First-principles data

crystal	symmetry	method	result
Bi₂Ti₂SrO	P4/mmm, #123	r2SCAN+rVV10	unit cell volume 137.0 Å³; number of atoms in the cell 6
RbInAsH	P63mc	vdW-DF3-opt1	unit cell volume (Z = 2) 205.8 Å³